Q: What does r2SCAN+rVV10 give for the (010) surface of CuGaTeSe in Cc (ending in GaTeSe over Cu, from the bulk band edges)?
A: The surface ionization potential is 4.91 eV.

Q: What does r²SCAN give for a (100)-oriented KNOF₂ surface in Pnma, orthorhombic (terminated by 2 F over K, from the bulk band edges)?
A: The surface ionization potential is 7.50 eV.